Crystal & Method & Remark & E$_c$ − E$_F$ at the interface [eV] & E$_F$ − E$_v$ at the interface [eV] \\
\hline
GdB2 on Si(001) & r2SCAN with HSE06 band edges & this method failed its lab check; 4f levels left out & 0.33 & 0.79 \\